Crystal & Symmetry & Theory & Remark & Result \\
\hline
ZrFe6Ge4Si2 & P6/mmm & HSE06 & doubtful: this method may have relaxed the cell to another structure than the given one & volume of the unit cell (13 atoms) 184.3 Å³; volume per atom 14.18 Å³ \\
yttrium chromium actinium oxide (YCrAc$_2$O$_6$) & #14 & r2SCAN+U & - & volume of the unit cell 282.4 Å³; number of atoms in the cell 20 \\